Q: What does r2SCAN+rVV10 give for Cs4Sc3NpSe8 (R-3m, rhombohedral)?
A: The formation energy is -1.8 eV per atom.

Task: estimate the r2SCAN result for VW2MnB4 (Pmm2, orthorhombic).
Answer: mean Bader basin volume (V) 8.5 Å³, mean Bader basin volume (W) 13.1 Å³, mean Bader basin volume (Mn) 9.2 Å³ and mean Bader basin volume (B) 8.2 Å³

Task: estimate the r2SCAN result for MgIn3 (Pm-3m).
Answer: magnetic moment 0.0 μB per atom

Q: What does r2SCAN give for Y2AgCuO4 (Amm2, orthorhombic)?
A: The magnetic moment is 0.0 μB per atom.

Task: estimate the r2SCAN+rVV10 result for a-La22.6Zr15O59.3N3.1 (remark: a learned potential made the glass).
Answer: electronic dielectric constant 4.50 and static dielectric constant 25.5

Task: estimate the r2SCAN result for K(HF)(H2PO4) (P21/c).
Answer: elastic constant (C44) 15.6 GPa, elastic constant (C55) 13.1 GPa, elastic constant (C66) 11.0 GPa, elastic constant (C15) 3.2 GPa, elastic constant (C25) 1.1 GPa and elastic constant (C35) -6.1 GPa

Task: estimate the r2SCAN+U result for AgNiCo3O8 (C2/m, monoclinic).
Answer: elastic constant (C44) 29.6 GPa, elastic constant (C55) 9.4 GPa, elastic constant (C66) 87.6 GPa, elastic constant (C15) -3.1 GPa, elastic constant (C25) -2.8 GPa and elastic constant (C35) -8.4 GPa

Q: What does r2SCAN+rVV10 give for Ag2NpI6 (R3)?
A: The cohesive energy is 2.96 eV/atom, the density is 6.22 g/cm³ and the formation energy with spin-orbit coupling is -0.730 eV/atom.

Task: estimate the PBEsol result for Hf4N (Pm-3m, cubic) ([001] axis strained uniaxially by -0.75%).
Answer: density of states within about 0.2 eV of the Fermi level 0.843 states/eV per atom, energy relative to the unstrained cell 0.582 meV/atom and uniaxial stress, positive in tension -1.475 GPa

Q: What does r2SCAN give for NaCa2PuS4 (P2/m, monoclinic)?
A: The magnetic moment is 0.6 μB per atom.

Q: What does r2SCAN give for KIrF6 (R-3, rhombohedral)?
A: The bulk modulus is 20 GPa.

Q: What does r2SCAN give for CdSe (Pm-3n)?
A: The magnetic moment is 0.0 μB per atom.